First-principles data

Within r2SCAN, hafnium cobalt silicide (Hf3Co4Si4) in #71 is found to have a cell volume V (22 atoms) of 301.6 Å³. Within PET-OMAD-S (machine-learned potential), intermetallic ZrPdCuIn in #129 is found to have a volume of the conventional unit cell (Z = 2) of 133.7 Å³. Within MACE-MPA-0 (machine-learned potential), intermetallic FeRh4ZnIn2 in #123 is found to have a conventional cell volume of 123.4 Å³, a number of formula units Z of 1 and a volume per atom of 15.43 Å³. intermetallic La2Ni3 in #166 was studied in r2SCAN, where its unit cell volume (hexagonal axes, 15 atoms) equals 340.7 Å³ and its volume per atom equals 22.71 Å³. intermetallic Mo3Sn in #194 was studied in SevenNet-0 (machine-learned potential), where its cell volume equals 137.3 Å³, its number of atoms in the cell equals 8 and its volume per atom equals 17.16 Å³. ZrTaTi2Si4 in Pmmm was studied in PET-OMat-S (machine-learned potential), where its cell volume V equals 127.7 Å³ and its number of formula units Z equals 1. lithium aluminum titanium oxide (LiAlTi2O6) in #25 was studied in r2SCAN, where its unit cell volume (10 atoms) equals 128.3 Å³. Within PET-MAD-S 1.6 (machine-learned potential), sodium copper mercury telluride (NaCuHgTe2) in #115 is found to have a unit cell volume (Z = 1) of 142.4 Å³.